DFT results

Task: estimate the r²SCAN result for BaSrDyNbO6 [P-1].
Answer: electron mass (at 3° from [110]) 0.60 m_e, electron mass (at 2° from c) 0.77 m_e and electron mass (along [1−10]) 3.6 m_e